1. In5As3SO2 [Pmm2], uniaxially strained by +0.8% along [100]: PET-OMat-S (machine-learned potential) lowest ω_opt(Γ) (< 0 if imaginary) 23.53 cm-1
2. Al3GaP3Sb [P3m1]: MACE-MPA-0 (machine-learned potential) lowest ω_opt(Γ) (< 0 if imaginary) 57.00 cm-1
3. Co2ZrBSi [I4mm]: HSE lowest ω_opt(Γ) (< 0 if imaginary) 171.1 cm-1
4. beta-SeO2 [Pmc21], +1.6% biaxial strain in the (001) plane, other dimensions held: HSE06+D3(BJ) lowest ω_opt(Γ) (< 0 if imaginary) 36.94 cm-1
5. Co3Pt2 [R-3m]: EAM (force field) lowest ω_opt(Γ) (< 0 if imaginary) 48.17 cm-1
6. Al6NP3As2 [Pm]: MACE-MPA-0+D3(BJ) (machine-learned potential) lowest ω_opt(Γ) (< 0 if imaginary) 70.59 cm-1
7. MoCl6 [P-31m]: PET-OMAD-S+D3(BJ) (machine-learned potential) lowest ω_opt(Γ) (< 0 if imaginary) 76.60 cm-1
8. CoPdO2 delafossite, under biaxial strain of +2.4% in the (0001) plane: r²SCAN lowest ω_opt(Γ) (< 0 if imaginary) 162.1 cm-1
9. dibarium pyrophosphate [C2/m]: GGA-PBEsol lowest ω_opt(Γ) (< 0 if imaginary) -45.70 cm-1, relative permittivity εr (electronic contribution, averaged over directions) 2.824, isotropically averaged refractive index n(λ → ∞) 1.681
10. Al2CuCo3 [P4mm]: GGA-PBEsol lowest ω_opt(Γ) (< 0 if imaginary) 140.3 cm-1
11. GdKSeS [P2/m]: GGA-PBEsol lowest ω_opt(Γ) (< 0 if imaginary) 64.93 cm-1
12. GaAu2Ti3 [P4/mmm]: GGA-PBEsol lowest ω_opt(Γ) (< 0 if imaginary) 66.08 cm-1, ρph(300 K) in the ab plane 19.37 μΩ cm, ρph(300 K) along c 50.27 μΩ cm, electron-phonon coupling parameter 0.492, mean free path of electrons at 300 K 3.988 nm
13. SnPt8Ge [C2/m]: r²SCAN lowest ω_opt(Γ) (< 0 if imaginary) 49.06 cm-1
14. CuCaC2 [Amm2]: HSE lowest ω_opt(Γ) (< 0 if imaginary) 185.0 cm-1
15. CdPtLa2Mg4 [Amm2]: GGA-PBEsol lowest ω_opt(Γ) (< 0 if imaginary) 60.13 cm-1
16. Sc6CuAuIn4 [I4/mmm], -1.5% biaxial strain in the (001) plane: GGA-PBEsol lowest ω_opt(Γ) (< 0 if imaginary) 32.22 cm-1
17. CuPdLaCa [F-43m]: LDA lowest ω_opt(Γ) (< 0 if imaginary) 63.27 cm-1
18. Al3GaIn2As6 [P31m]: GGA-PBEsol lowest ω_opt(Γ) (< 0 if imaginary) 53.55 cm-1
19. GaBa2SbO6 [Fm-3m]: GGA-PBEsol lowest ω_opt(Γ) (< 0 if imaginary) 115.7 cm-1
20. Cu2MgSiSeTe3 [Cm]: GGA-PBEsol lowest ω_opt(Γ) (< 0 if imaginary) 44.68 cm-1
21. SnPb2S2Te [P-3m1], pressure: 4 GPa: r²SCAN lowest ω_opt(Γ) (< 0 if imaginary) 24.20 cm-1
22. Al4AsO3 [I4/mmm]: SevenNet-0 (machine-learned potential) lowest ω_opt(Γ) (< 0 if imaginary) -322.5 cm-1
23. BTe [Fmm2]: HSE06+D3 lowest ω_opt(Γ) (< 0 if imaginary) 88.12 cm-1
24. Fe3VZr2 [R-3m], pressure: 4 GPa: MACE-MPA-0 (machine-learned potential) lowest ω_opt(Γ) (< 0 if imaginary) 132.1 cm-1